1. InGa3Bi [C2/m]: DFT (r2SCAN) energy above the ground-state hull 136 meV/atom, cohesive energy 2.54 eV atom⁻¹, density of states at the Fermi energy 0.37 per eV per atom, bare Sommerfeld coefficient 4.35 mJ/(mol K²), D_calc 7.45 g/cm3, formation energy E_f calculated with spin–orbit coupling (SOC) 0.106 eV atom⁻¹
2. Hf₂TaInC₂ [No. 194]: DFT (r2SCAN) energy above the ground-state hull 3 meV/atom, cohesive energy 7.21 eV atom⁻¹, density of states at the Fermi energy 0.23 per eV per atom, bare Sommerfeld coefficient 3.30 mJ/(mol K²), D_calc 12.28 g/cm3, formation energy E_f calculated with spin–orbit coupling (SOC) -0.827 eV atom⁻¹
3. Y4GaSnO [Cmcm]: DFT (r2SCAN) energy above the ground-state hull 94 meV/atom, cohesive energy 5.03 eV atom⁻¹, density of states at the Fermi energy 0.63 per eV per atom, bare Sommerfeld coefficient 10.43 mJ/(mol K²), D_calc 5.50 g/cm3, formation energy E_f calculated with spin–orbit coupling (SOC) -1.395 eV atom⁻¹
4. Pt5Al2Si [Pbam]: DFT (r2SCAN) energy above the ground-state hull 100 meV/atom, cohesive energy 5.85 eV atom⁻¹, density of states at the Fermi energy 0.37 per eV per atom, bare Sommerfeld coefficient 6.88 mJ/(mol K²), D_calc 15.13 g/cm3, formation energy E_f calculated with spin–orbit coupling (SOC) -0.784 eV atom⁻¹
5. LaMg₂Rh₂ [No. 139]: DFT (r2SCAN) energy above the ground-state hull 57 meV/atom, cohesive energy 4.17 eV atom⁻¹, density of states at the Fermi energy 0.42 per eV per atom, bare Sommerfeld coefficient 5.00 mJ/(mol K²), D_calc 6.40 g/cm3
6. TaNTe [No. 166]: r2SCAN+rVV10 energy above the ground-state hull 49 meV/atom, cohesive energy 6.12 eV atom⁻¹, density of states at the Fermi energy 0.27 per eV per atom, bare Sommerfeld coefficient 1.89 mJ/(mol K²), D_calc 9.54 g/cm3, formation energy E_f calculated with spin–orbit coupling (SOC) -0.899 eV atom⁻¹
7. CaY₂Sn₂ [No. 127]: DFT (r2SCAN) energy above the ground-state hull 87 meV/atom, cohesive energy 4.13 eV atom⁻¹, density of states at the Fermi energy 0.39 per eV per atom, bare Sommerfeld coefficient 4.60 mJ/(mol K²), D_calc 5.22 g/cm3, formation energy E_f calculated with spin–orbit coupling (SOC) -0.765 eV atom⁻¹
8. Ca₈PdAu₂ [No. 8]: DFT (r2SCAN) energy above the ground-state hull 80 meV/atom, cohesive energy 2.95 eV atom⁻¹, density of states at the Fermi energy 0.69 per eV per atom, bare Sommerfeld coefficient 17.9 mJ/(mol K²), D_calc 3.85 g/cm3, formation energy E_f calculated with spin–orbit coupling (SOC) -0.446 eV atom⁻¹